Calculated properties

An O vacancy defect in monoclinic lanthanum tantalate (at (0.16, -0.01, 0.14) on a 4e lattice site) was studied in DFT-HSE06 (remark: further charges may be stable), where its (+2/+1) defect level above the top of the valence band equals 4.06 eV, its (+2/+1) defect level below the bottom of the conduction band equals 0.96 eV, its (+1/0) defect level above the top of the valence band equals 4.30 eV and its (+1/0) defect level below the bottom of the conduction band equals 0.72 eV. LaNiRhAs2 in P4/nmm was studied in DFT-r2SCAN, where its bulk modulus (K) equals 133 GPa.